{"formula": "xenotime-type ScAsO₄", "xc": "r2SCAN", "unit cell volume (Z = 4) [Å³]": 276.7}
{"formula": "zinc-blende ZnS", "sg": "F-43m", "xc": "PBE", "unit cell volume [Å³]": 161.0, "number of atoms in the cell": 8, "volume per atom [Å³]": 20.13}
{"formula": "Ba5In4Te4S7", "sg": "Imm2", "xc": "PBE0", "unit cell volume [Å³]": 1288, "number of atoms in the cell": 40, "volume per atom [Å³]": 32.19}
{"formula": "Y4Ag4Se3STe4", "sg": "Cm", "xc": "r2SCAN", "unit cell volume (32 atoms) [Å³]": 861.7}